* ZnHg2Cd2Se5 [I-4m2, no. 119]: Stillinger-Weber (force field) volume of the unit cell (20 atoms) 536.0 Å³
* Ti2ZrVN4 [C2/m, no. 12]: DFT-r2SCAN unit cell volume 162.3 Å³, number of formula units Z 2
* PdRhNiMn5 [Immm, no. 71]: DFT-r2SCAN unit-cell volume 225.1 Å³, number of formula units Z 2
* Al3InAs4 [I-42m, no. 121]: PET-OMat-S (machine-learned potential) unit cell volume 398.0 Å³, number of formula units Z 2